Mn2Fe(CN)6 [P-31m], T = 300 K; DFT (r2SCAN); κ-weighted median phonon relaxation time: 7.4 ps
CH4LiN3 [P2_1/c], T = 300 K; r2SCAN+rVV10; κ-weighted median phonon relaxation time: 4.9 ps